Calculated properties

At the DFT-r2SCAN level, Rb2Co3S4 in Ibam, orthorhombic (temperature: 300 K) shows a lattice thermal conductivity along the a axis of 2.4 W/(m·K), a κL,b of 2.3 W/(m·K) and a κ_lat (c axis) of 1.5 W/(m·K).

At the DFT-r2SCAN level, KScH2As2O8 in C2/c, monoclinic (temperature: 300 K) shows a lattice thermal conductivity of 1.3 W/(m·K), a κL (isotopically pure) of 1.3 W/(m·K), a κph with boundary scattering for 100 nm grains of 1.3 W/(m·K), a lattice heat diffusivity of 0.65 mm²/s and a volumetric heat capacity at constant volume of 2.01 MJ/(m³ K).

According to DFT-r2SCAN, monoclinic Nb6C5 (temperature: 600 K) (remark: metallic, and in good metals electrons carry most of the heat; by r2SCAN, their part is 21 W/(m K) at 300 K; the lattice part leaves out scattering by electrons, so may be too high) has a lattice thermal conductivity of 22 W/(m·K), a κL (isotopically pure) of 23 W/(m·K), a κph with boundary scattering for 100 nm grains of 14 W/(m·K), a lattice heat diffusivity of 7.2 mm²/s, a volumetric heat capacity at constant volume of 3.11 MJ/(m³ K) and a heat-capacity-weighted mean anharmonic linewidth relative to frequency (%) of 0.46.

According to DFT-r2SCAN, Be2Ge2As3P in C2, monoclinic (temperature: 300 K) has a lattice thermal conductivity along the a axis of 40 W/(m·K), a κL,b of 42 W/(m·K) and a κ_lat (c axis) of 41 W/(m·K).

At the r2SCAN+rVV10 level, La2Te4SeS in Amm2 (at 600 K) (remark: metallic, and in good metals electrons carry most of the heat; the lattice part leaves out scattering by electrons, so may be too high) shows a lattice thermal conductivity of 1.6 W/(m·K), a κL (isotopically pure) of 1.6 W/(m·K), a κph with boundary scattering for 100 nm grains of 1.5 W/(m·K), a lattice heat diffusivity of 1.2 mm²/s, a volumetric heat capacity at constant volume of 1.40 MJ/(m³ K) and a heat-capacity-weighted mean anharmonic linewidth relative to frequency (%) of 3.8.

According to DFT-r2SCAN, BiMgIO6 in P312, trigonal (temperature: 600 K) has a lattice thermal conductivity along the a axis of 2.7 W/(m·K), a κL,b of 2.7 W/(m·K) and a κ_lat (c axis) of 2.4 W/(m·K).

According to DFT-r2SCAN, M-YTaO4 in C2/c, monoclinic (temperature: 300 K) has a lattice thermal conductivity of 5.6 W/(m·K), a κL (isotopically pure) of 5.6 W/(m·K), a κph with boundary scattering for 100 nm grains of 4.1 W/(m·K), a lattice heat diffusivity of 2.2 mm²/s, a volumetric heat capacity at constant volume of 2.56 MJ/(m³ K) and a heat-capacity-weighted mean anharmonic linewidth relative to frequency (%) of 2.2.

At the DFT-r2SCAN level, Li3AlH6 in R-3, rhombohedral (temperature: 300 K) shows a lattice thermal conductivity along the a axis of 6.9 W/(m·K), a κL,b of 6.9 W/(m·K) and a κ_lat (c axis) of 7.0 W/(m·K).